DFT results

Formula	Space group	Theory	TCR at 300 K [% per K]	Resistivity ρ at T = 77 K [μΩ-cm]	Lowest 8 nm nanowire resistivity among the three axes at 300 K [μΩ-cm]	Current-weighted electron mean free path at 300 K [nm]	Drude momentum relaxation time at 300 K [fs]	Electron thermal conductivity k_e at 300 K (WF law) [W/mK]
Zr4InSnC2	P-6m2	PBEsol with spin–orbit coupling	0.39	2.7	27	11	18	37
shandite-type Ni3Sn2S2	R-3m	PBEsol with spin–orbit coupling	0.36	7.3	56	5.8	12	17
cubic Laves phase LaPt2	-	PBEsol with spin–orbit coupling	0.35	7.8	63	7.8	18	19
TmPtIn	P-62m, #189	r2SCAN meta-GGA	0.34	8.1	27	5.0	7.6	19
LaIrSi	P2_13, #198	r2SCAN meta-GGA	0.36	11	89	6.2	13	13
cubic PdSe2	-	r2SCAN meta-GGA	0.35	13	93	3.8	5.6	10
Ag3Sn	Imm2	r2SCAN meta-GGA	0.34	2.0	18	13	10	79
TaW	P21/m	r2SCAN meta-GGA	0.36	1.3	15	9.5	11	87
SrPtIn6	P4/mmm, #123	PBEsol with spin–orbit coupling	0.34	4.4	35	10	11	36
Ta4GaC3	P6_3/mmc, #194	r2SCAN meta-GGA	0.41	4.6	47	5.5	9.2	22
BaTl2	P6_3/mmc, #194	r2SCAN meta-GGA	0.34	9.0	120	30	41	19
BaBi3	Pm-3m, #221	PBEsol with spin–orbit coupling	0.34	21	110	2.4	2.8	8.6
Ti4WIr3	I4/mmm, #139	PBEsol with spin–orbit coupling	0.36	6.7	46	4.0	9.6	18
D022 HfGa3	I4/mmm	PBEsol with spin–orbit coupling	0.36	2.0	29	14	15	64
TaMo3	Immm, #71	r2SCAN meta-GGA	0.38	0.53	14	20	20	160
Sc4P3Se	Cmmm	r2SCAN meta-GGA	0.41	1.2	30	15	21	50